| crystal | space group | theory | reflectivity at 450 nm [%] | reflectivity at 550 nm [%] | reflectivity at 633 nm [%] | reflectivity at 650 nm [%] |
|---|---|---|---|---|---|---|
| TiFe4Al | F-43m | r2SCAN | 57 | 58 | 59 | 59 |
| hexagonal Ta3AsS3 | P63/m | r2SCAN | 41 | 41 | 39 | 39 |
| tetragonal Ti2MoP2 | P4/mbm | r2SCAN | 48 | 52 | 57 | 58 |
| rhombohedral LaCu2Zn | R3m | r2SCAN | 52 | 59 | 67 | 68 |